First-principles data

r2SCAN+rVV10 predicts that amorphous Hf59Si41 oxynitride with 33% N (remark: a learned potential made the glass) has a harmonic heat capacity (100 K) of 0.128 J/(g K), a harmonic heat capacity (150 K) of 0.192 J/(g K), a harmonic heat capacity (200 K) of 0.245 J/(g K), a harmonic heat capacity (250 K) of 0.288 J/(g K), a harmonic heat capacity (300 K) of 0.322 J/(g K) and a harmonic heat capacity (400 K) of 0.369 J/(g K).
r2SCAN+rVV10 predicts that a random alloy of SnSTe (75% Te) in No. 62 has a formation energy of -0.31 eV/atom.
r2SCAN meta-GGA predicts that tetragonal Ge₃La₂Pd₄Sb in No. 115 has a nearest neighbours (Pd–Ge) of 2.48 Å, a nearest neighbours (Pd–Sb) of 2.64 Å and a nearest neighbours (La–Pd) of 3.33 Å.
r2SCAN with HSE06 band edges gives Sb-site Sn in half-Heusler CoHfSb (growth conditions giving the lowest defect formation energy) a formation energy with Fermi level at valence band top (charge 0) of 0.42 eV and a formation energy with Fermi level at valence band top (charge -1) of 0.45 eV.
GGA-PBEsol predicts that monoclinic Ca₂InLaS₄ in No. 10 (-2.4% (001) biaxial strain) has an energy relative to the unstrained cell of 6.793 meV/atom and a mean in-plane stress, positive in tension of -1.828 GPa.
r2SCAN+rVV10 gives cubic AgAu₂Pb(110) in No. 225 a work function of 4.58 eV.
r2SCAN+rVV10 predicts that monoclinic C₁₂H₆KN₄O₂S(001) in No. 11 (top layer H, then H and C) has an outer atoms move out from slab middle (H) of -0.05 Å.
r2SCAN meta-GGA predicts that popovite (As₂Cu₅O₁₀) has a shear modulus of 43.4 GPa, a Young's modulus of 113 GPa, a Poisson ratio of 0.30, a density of 5.32 g/cm³, a hydrostatic bulk modulus of 74.6 GPa and a universal anisotropy index of 1.9.
PBEsol+DMFT at 600 K with J = 1.1 eV and a fixed double counting, paramagnetic gives cubic MnO₃ in No. 221 (j: 1.1, double counting: fixed, bands: pbesol, kelvin: 600) a paramagnet's gap by DMFT of 0.0 eV, a mass enhancement by DMFT of 1.48, an electronic heat capacity coefficient γ by DMFT, per formula unit of 14.8 mJ/(mol K²), a paramagnet's largest lasting local moment along one axis by DMFT of 0.89 μB and a largest instantaneous local moment along one axis by DMFT of 2.20 μB.
r2SCAN meta-GGA gives rhombohedral AgAl₁₂Zn₇ in No. 148 an interband ε2 (0.5 eV) of 322, an interband ε2 (0.75 eV) of 183, an interband ε2 (1 eV) of 100, an interband ε2 (1.25 eV) of 60, an interband ε2 (1.5 eV) of 39 and an interband ε2 (2 eV) of 18.
GW (G0W0 from HSE06) predicts that orthorhombic Cd₄SSe₃ in No. 31 has a theoretical band gap of 2.22 eV.
revTPSS predicts that monoclinic Ca₂O₄Si in No. 11 (remark: doubtful: it includes the strain energy of another functional's geometry) has a formation energy of -3.05 eV/atom. In the lab, Ca2O4Si (β (larnite), P21/c) shows a formation enthalpy of -2255 kJ/mol (298.15 K).
r2SCAN+U predicts that rhombohedral CoGa₃Na₃O₈ in No. 166 has a mean electron effective mass of 1.20 m_e.
r2SCAN meta-GGA gives monoclinic CdSO₄·H₂O in No. 14 a rms displacement along one axis at 298 K (Cd) of 0.111 Å, a rms displacement along one axis at 298 K (H) of 0.164 Å, a rms displacement along one axis at 298 K (S) of 0.097 Å and a rms displacement along one axis at 298 K (O) of 0.126 Å.
r2SCAN with spin–orbit coupling predicts that electrons in cubic AlCu₄ in No. 198 (remark: The undoped crystal's own electrons and holes change the coefficient by 10 μV/K or more up to 10²¹ per cm³ at 300 K, up to 10²¹ at 600 K and up to 10²¹ at 900 K, and the second set's often at heavier doping and lower temperature too. Those values, of which some even have their sign reversed, hang on the overlap, and on giving electrons and holes the same relaxation time. r2SCAN can close a real gap. HSE06 gives these bands no gap) has a Seebeck coefficient at 900 K (doping 1e+18 per cm³) of 3 μV/K, a Seebeck coefficient at 900 K (doping 1e+19 per cm³) of 3 μV/K, a Seebeck coefficient at 900 K (doping 1e+20 per cm³) of 3 μV/K and a Seebeck coefficient at 900 K (doping 1e+21 per cm³) of 0 μV/K.
r2SCAN meta-GGA gives Au6AlSn in C2/m a reflectance (450 nm) of 65 %, a reflectance (550 nm) of 68 %, a reflectance (633 nm) of 72 % and a reflectance (650 nm) of 72 %.
r2SCAN+rVV10 predicts that monoclinic Ag₃Se₄Te₂ in No. 12 has a mean Bader charge (Ag) of 0.38 e, a mean Bader charge (Te) of 0.36 e and a mean Bader charge (Se) of -0.47 e.
r2SCAN meta-GGA predicts that trigonal Ni₂Se₃ in No. 163 has a volume of 17.6 Å³/atom.
HSE06+D3 gives AgCu2PSe4 in I-42m a formation energy of -0.20 eV/atom.
r2SCAN+rVV10 gives amorphous arsenic-tellurium (13 at.% As and 87 at.% Te) (remark: a learned potential made the glass; this method failed its lab check; its conductivities tend to be low) a Allen-Feldman thermal conductivity (600 K) of 0.144 W/(m K).
r2SCAN+rVV10 gives hexagonal MoTe₂ in No. 187 a nearest neighbours (Mo–Te) of 2.72 Å.
HSE06 hybrid DFT gives MnCl2·2H2O in C2/m an electronic permittivity of 2.70, a refractive index of 1.64, a birefringence of 0.101, a reflectance below the gap of 0.059 and an electronic polarisability of 9.82 Å³ per formula unit. In the lab, MnCl2·2H2O (C2/m) shows a refractive index of 1.666 (at 589 nm, greatest principal value, 293 K).
r2SCAN+U gives a random alloy of V₀.₇₅Pd₀.₂₅F₃ in No. 15 a mean sizes of spin moments in atomic spheres (V) of 1.31 μB and a mean sizes of spin moments in atomic spheres (Pd) of 1.21 μB.
GGA-PBEsol predicts that the (101) surface of LaCr2P2 in I4/mmm (10.7 Å film) (remark: doubtful) has a density of states within about 0.2 eV of the Fermi level of 0.753 states/eV per atom, a spin polarisation near the Fermi level of 7.72 % and a largest spin moment on one atom of 2.496 μB.
HSE06 hybrid DFT gives tetragonal AlGaMgSe₄ in No. 82 an electronic permittivity of 5.33, a refractive index of 2.31, a birefringence of 0.047, a reflectance below the gap of 0.156 and an electronic polarisability of 24.8 Å³ per formula unit.
r2SCAN meta-GGA gives antifluorite CMg₂ (-1.5% (001) biaxial strain) a lowest optical phonon at the zone centre (negative if imaginary) of 378.9 cm⁻¹, a mean electronic relative permittivity of 7.565, a long-wavelength refractive index (mean over directions) of 2.750 and a birefringence (extraordinary less ordinary index) of -0.001.
r2SCAN meta-GGA predicts that trigonal AgAu₂Sc₃ in No. 164 has a colour CIELAB (L*) of 64, a colour CIELAB (a*) of 16, a colour CIELAB (b*) of 2 and a colour CIELAB (C*) of 16.
HSE06 hybrid DFT gives cubic Cu₃O₁₂Te₂Zn₃ in No. 199 a theoretical least direct gap of 3.08 eV and a theoretical band gap with spin-orbit coupling of 2.89 eV.
r2SCAN meta-GGA gives monoclinic C₂La in No. 15 a reflectance (450 nm) of 6 %, a reflectance (550 nm) of 60 %, a reflectance (633 nm) of 75 % and a reflectance (650 nm) of 76 %.
r2SCAN meta-GGA gives orthorhombic Ga₄LaPt in No. 63 a states at Fermi level with spin-orbit coupling of 0.28 per eV per atom.
GGA-PBEsol predicts that monoclinic CSi₃ in No. 12 (-1.5% (001) biaxial strain) has a lowest optical phonon at the zone centre (negative if imaginary) of -59.12 cm⁻¹.
r2SCAN+rVV10 predicts that orthorhombic BBa₃PS₇ in No. 62 (remark: without LO-TO splitting) has a highest zone-center phonon frequency of 870 cm-1.